Simulation summary

Pd5PtCu4 in P4/mmm; r2SCAN; mean Bader atomic volume of palladium 15.2 Å3; mean Bader atomic volume of platinum 16.4 Å3; mean Bader atomic volume of copper 11.0 Å3